First-principles data

Q: What does rev-vdW-DF2 give for Al1 B4 N4 P1 (Cm)?
A: The volume of the conventional unit cell (Z = 2) is 225.1 Å³.